DFT results

Calculations on tetragonal platinum tin oxide PtSnO<sub>4</sub> [I4<sub>1</sub>md, #109] (absolute temperature 300 K) with DFT-r2SCAN yield a κ<sub>ph</sub> ∥ a of 17 W/(m·K) and a b-direction phonon thermal conductivity k<sub>ph</sub> of 17 W/(m·K).